We ran r²SCAN+U+rVV10 on monoclinic K2MnI2Br4 (C2/m) and found that its site moments (Mn) is 3.79 μB, its site moments (I) is -0.17 μB and its site moments (Br) is -0.10 μB.

When In3AsTe3 (Cm) is calculated with HSE06 with spin–orbit coupling, the undoped conductivity over relaxation time (300 K) is 0.00067 ×10¹⁸ per Ω m s, the undoped conductivity over relaxation time (600 K) is 0.078 ×10¹⁸ per Ω m s and the undoped conductivity over relaxation time (900 K) is 0.47 ×10¹⁸ per Ω m s.

We ran DFT-r2SCAN on orthorhombic VRh (Cmmm) and found that its permittivity at 633 nm (ε1) is 7.2 and its permittivity at 633 nm (ε2) is 40.

We ran r²SCAN+rVV10 with HSE06 band edges on Os(0001) on top of SrSnO3(001) (orthorhombic perovskite type) and found that its electron barrier is 0.419 eV.